DFT results

We ran r²SCAN on CaFeRuB2 in I-4m2 and found that its real permittivity ε′ at 633 nm is 2.2 and its imaginary part of the relative permittivity at 633 nm is 11.
We ran r2SCAN+rVV10 on P63mc AlN(10-10) deposited on P4/nmm PbBrF(001) and found that its work of separation per unit area is 0.564 J m-2, its smallest cross-interface atomic separation is 2.40 Å and its interfacial dipole energy is -0.274 eV.
When glassy Ge44Se12Si21Te23 is calculated with r2SCAN+rVV10 (remark: a learned potential made the glass; its conductivities tend to be high), the minimum thermal conductivity κ_min at 300 K from the Cahill model is 0.45 W/m-K, the Cahill-Pohl minimum thermal conductivity at high temperature is 0.46 W/m-K, the longitudinal acoustic (LA) sound velocity vLA is 3.46 km/s and the transverse sound velocity is 1.99 km/s.
When MnFe2Ga3 in Cmmm is calculated with r²SCAN, the D_calc is 7.86 g/cm³, the energy relative to competing phases is 9 meV per atom, the cohesive energy (E_coh) is 3.67 eV/atom and the electronic DOS g(EF) is 0.43 per eV per atom.
We ran r²SCAN on Y3Mg3N in Fd-3m and found that its reflectance at 450 nm is 47 %, its reflectance at 550 nm is 46 %, its reflectance at 633 nm is 56 % and its reflectance at 650 nm is 58 %.
We ran r2SCAN+rVV10 shifted to the HSE06 gap on BaSrAsH in P63mc and found that its n∞ is 2.42, its electronic part of the relative permittivity (εel) is 5.86, its n at 589 nm is 2.73, its long-wavelength Δn is 0.044, its Δn at 589 nm is 0.089 and its direct optical absorption onset E_onset at 1 μm⁻¹ is 2.65 eV.
When FeCo4Ga3 in Pmmm is calculated with GGA-PBEsol, the cell volume per atom is 11.5 Å3/atom.
When the (010) surface of Cs3AlO3 in P21/c is calculated with r²SCAN, the surface energy is 0.15 J m-2.
When Al2W3O12 in Pbcn is calculated with PBE+U, the C33 is 135 GPa, the C44 is 48.2 GPa and the C66 is 34.9 GPa.
We ran r²SCAN on MgTiSiO5 in Cc and found that its cell volume per atom is 11.1 Å3/atom.
We ran r²SCAN on Zn(HSO4)2 in P21/c and found that its Fröhlich α (electrons) is 2.88, its electron polaron binding energy is 172 meV, its electron polaron effective mass is 1.0 m_0, its hole–LO-phonon Fröhlich coupling αh is 6.54 and its average LO phonon energy is 58 meV.
We ran r²SCAN on Mn3Rh4PdAgIn3 in I-4m2 and found that its cell volume per atom is 15.8 Å3/atom.
When AgZn2GaTe4 in I-42m is calculated with r2SCAN and r2SCAN+rVV10, the static relative permittivity is 11.1.
We ran r²SCAN on Ca2LaGa3 in Cmmm and found that its real permittivity ε′ at 633 nm is -6.3 and its imaginary part of the relative permittivity at 633 nm is 23.
When a missing magnesium atom (V_Mg) in ordered Mg0.5Zn0.5Se in I-42d is calculated with HSE (remark: further charges may be stable), the trap level Et − Ev (2+/0) is 0.69 eV, the trap depth Ec − Et (2+/0) is 2.37 eV, the trap level Et − Ev (0/−) is 1.11 eV, the trap depth Ec − Et (0/−) is 1.95 eV, the trap level Et − Ev (−/2−) is 1.18 eV and the trap depth Ec − Et (−/2−) is 1.88 eV.
We ran r²SCAN on Ca4Sc3N5 in P-3m1 and found that its cell volume per atom is 16.6 Å3/atom.
When In(101) on Nb2C(01−11) (anti-CdI2 structure) is calculated with r2SCAN+rVV10 (remark: this method failed its lab check), the interface separation energy is 2.31 J m-2, the min(W_sep, 2γ_metal) is 1.03 J m-2 and the wetting angle is 0 degrees.
We ran r²SCAN on Cu4AuAl in C2/m and found that its stiffness matrix element C44 is 84.7 GPa, its stiffness matrix element C55 is 43.0 GPa, its stiffness matrix element C66 is 78.2 GPa, its stiffness matrix element C15 is 21.5 GPa, its stiffness matrix element C25 is 0.4 GPa and its stiffness matrix element C35 is -24.2 GPa.
We ran r²SCAN on MgAgGa14 in P4/mmm and found that its ε2^inter(3 eV) is 6.0 and its ε2^inter(5 eV) is 1.4.
When Y3NiZn in Fmmm is calculated with r²SCAN, the ε2^inter(3 eV) is 11 and the ε2^inter(5 eV) is 5.9.
When Na3H2F in I4/mmm is calculated with GGA-PBEsol, the lowest optical-branch frequency at the BZ center (negative for an imaginary mode) is 125.0 cm-1.
We ran r²SCAN on LiBa2Si3 in Fddd and found that its elastic shear modulus is 31.9 GPa, its elastic modulus (E) is 76.4 GPa, its Poisson's coefficient ν is 0.20, its D_calc is 3.74 g/cm³, its modulus of hydrostatic compression is 41.9 GPa and its universal anisotropic index is 0.10.
When Ir3Si (1 0 3) in I4/mcm is calculated with r²SCAN, the surface energy is 2.75 J m-2.
When Pb4S7 in C2 (temperature: 300, bands: hse06, carriers: holes, doping: 19) is calculated with AMSET (r2SCAN's bands fitted to HSE06's, with spin-orbit coupling), the p-type carrier mobility at 300 K computed with AMSET is 43 cm² V⁻¹ s⁻¹, the hole mobility μh at 300 K along the second-highest-mobility axis (AMSET) is 54 cm² V⁻¹ s⁻¹, the POP share of the total hole scattering rate at 300 K (pure crystal) is 96 %, the 1/τ_POP (holes, pure crystal, 300 K) is 102.0 per ps, the hole mobility at p = 10¹⁹ cm⁻³ and 300 K (AMSET) is 76 cm² V⁻¹ s⁻¹ and the p-type conductivity at p = 10¹⁹ cm⁻³ and 300 K (AMSET) is 122 S/cm.